Q: What does r²SCAN give for LiCuSe [No. 62]?
A: The E above hull is 29 meV per atom, the cohesive energy (E_coh) is 3.43 eV per atom and the ρ_calc is 5.30 g/cc.

Task: estimate the PBEsol+DMFT result for Fe2BiO [No. 141].
Answer: largest long-lived d-shell local moment in the paramagnetic state 2.301 μB and largest equal-time local magnetic moment of any d shell 2.622 μB

Q: What does HSE06+D3 give for Bi4GeS7 [No. 164]?
A: The formation energy is -0.35 eV per atom.

Task: estimate the r²SCAN result for a neutral vanadium-on-Ac antisite in AcZn2VN4 [No. 121] (supercell size: 32 atoms).
Answer: mean radial displacement of the defect's first coordination shell (positive outward) -0.260 Å and largest displacement magnitude among host-lattice atoms 0.991 Å

Q: What does r2SCAN with spin–orbit coupling give for In2AlN3 [No. 36]?
A: The intrinsic Seebeck coefficient at 900 K is -616 μV K⁻¹.

Task: estimate the HSE06 result for Be on Ga's site next to a vacancy of Ga in CuAu-I ordered InGaAs2 [P-4m2] (an ordered alloy) (remark: Be_Ga–v_Ga(0) can rearrange into a lower defect; the host may rearrange around Be_Ga–v_Ga(0); Be_Ga–v_Ga can rearrange into a lower defect; v_Ga can rearrange into a lower defect).
Answer: E_b (positive means attraction) for Be(Ga)[1-] + Va(Ga)[1-] + 2 h⁺ → (Be(Ga)-Va(Ga))[0] 0.28 eV

Task: estimate the r2SCAN+rVV10 result for defect chalcopyrite ZnGa2Te4 (at T = 300 K).
Answer: cutoff frequency for 50% of the phonon heat transport in 100 nm grains 41 cm-1 and cutoff frequency for 90% of the phonon heat transport in 100 nm grains 75 cm-1

Q: What does SevenNet-l3i5 (machine-learned potential) give for Na2CdBr4 [No. 65]?
A: The B_0 is 15 GPa.